cubic BaMg$_3$Ni [Pm$\bar{3}$m] / r²SCAN / N(E$_F$): 0.56 per eV per atom
triclinic La$_2$Ag$_5$Cl$_{12}$ [P$\bar{1}$] / r²SCAN+rVV10 / N(E$_F$): 0.24 per eV per atom
orthorhombic LaYCo$_2$ [Amm2] / r²SCAN / N(E$_F$): 0.28 per eV per atom
orthorhombic Y$_4$Ni$_3$Ir [Pmm2] / r²SCAN / N(E$_F$): 0.70 per eV per atom
cubic SrAg$_4$Bi [F$\bar{4}$3m] / r²SCAN / N(E$_F$): 0.30 per eV per atom
monoclinic Ag$_2$ZnAl$_2$ [C2/c] / r²SCAN / N(E$_F$): 0.22 per eV per atom
tetragonal YFePd$_6$ [P4/mmm] / r²SCAN / N(E$_F$): 0.55 per eV per atom
tetragonal MgRhIr$_2$B [P4/mmm] / r²SCAN / N(E$_F$): 0.40 per eV per atom
triclinic BaAg$_2$SbCl$_8$ [P$\bar{1}$] / r²SCAN+rVV10 / N(E$_F$): 0.28 per eV per atom
Sr2Rh2Zn15 [R-3m] / r²SCAN / N(E$_F$): 0.38 per eV per atom
tetragonal ordered CaZn$_2$Ga$_{1.5}$Al$_{0.5}$ [P$\bar{4}$m2] / r²SCAN / N(E$_F$): 0.33 per eV per atom
tetragonal U$_2$OsC$_2$ [I4/mmm] / r²SCAN / N(E$_F$): 0.41 per eV per atom
MgGa3 [Pm-3m] / r²SCAN / N(E$_F$): 0.30 per eV per atom
SrAuBi3 [Pmn21] / r²SCAN+rVV10 / N(E$_F$): 0.32 per eV per atom
orthorhombic Ba$_2$SrAl$_2$Ge$_2$ [Immm] / r²SCAN / N(E$_F$): 0.31 per eV per atom
orthorhombic Y$_3$Mg$_{11}$ [Immm] / r²SCAN / N(E$_F$): 0.65 per eV per atom